When R-3m Ge4As2Te7(0001) on P4/nmm LaOF(101) is calculated with r2SCAN+rVV10, the work per unit area to separate the interface into two free surfaces is 0.38 J m⁻², the shortest interatomic distance across the interface is 3.30 Å and the potential step due to the interface dipole is 0.10 eV.